* NaCl-type DyP(1 1 0) surface, top layer a half-occupied layer of DyP, then DyP: DFT-r2SCAN tensile surface stress averaged over directions 0.6 N/m
* I4/mcm Nb5Si3(110) on P42/mnm MgF2(100): r2SCAN+rVV10 shortest distance across 2.15 Å, interface dipole -0.25 eV
* triclinic BiNiO<sub>3</sub>: GW (G0W0@r2SCAN) computed least direct gap 1.22 eV, distance between the two spins' valence tops 0.09 eV, distance between the two spins' conduction bottoms 0.07 eV, quasiparticle weight at valence top 0.63, quasiparticle weight at conduction bottom 0.72
* MgSn<sub>2</sub>O<sub>3</sub> (P4mm): DFT (LDA) hole mass (harmonic mean over directions) 0.897 m_e
* RaAl<sub>2</sub>Cl<sub>8</sub> (P2/c): r2SCAN+rVV10 energy above hull 0.0 meV/atom, cohesive energy 3.96 eV/atom, density 2.80 g/cm³, formation energy with spin-orbit coupling -2.173 eV/atom
* CH<sub>14</sub>CoN<sub>11</sub>O<sub>7</sub> (I4<sub>1</sub>md): r2SCAN+rVV10 energy above hull 305 meV/atom, cohesive energy 3.87 eV/atom, density 2.04 g/cm³
* amorphous Ta<sub>0.2857</sub>O<sub>0.7143</sub>, Lu<sub>Ta</sub>: DFT-HSE06 (remark: this method missed its lab check; a learned potential made the glass; only 2 of 6 sites gave a value) standard deviation over sites of the vertical level above valence band (charge -1 to 0) 0.03 eV
* amorphous ZrO<sub>2</sub>-Y<sub>2</sub>O<sub>3</sub> (31.6 mol% Y<sub>2</sub>O<sub>3</sub>, balance ZrO<sub>2</sub>): r2SCAN+rVV10 (remark: a learned potential made the glass) density 5.26 g/cm³